Calculations on La₃Mg₂Rh₃ [P6₃/mcm] with r²SCAN yield a distance between the nearest lanthanum and rhodium atoms of 2.80 angstrom and a distance between the nearest magnesium and rhodium atoms of 2.97 angstrom.
Calculations on P₂Ru₃Ta [Pmc2₁] with r²SCAN yield a distance between the nearest ruthenium and phosphorus atoms of 2.24 angstrom and a distance between the nearest tantalum and phosphorus atoms of 2.53 angstrom.
With r²SCAN, we obtain for LiTlNbF6 [P-31c] a distance between the nearest niobium and fluorine atoms of 1.99 angstrom, a distance between the nearest lithium and fluorine atoms of 2.02 angstrom and a distance between the nearest thallium and fluorine atoms of 2.80 angstrom.
With r²SCAN, we obtain for BeH₄Yb [C2/c] a distance between the nearest beryllium and hydrogen atoms of 1.40 angstrom and a distance between the nearest ytterbium and hydrogen atoms of 2.18 angstrom.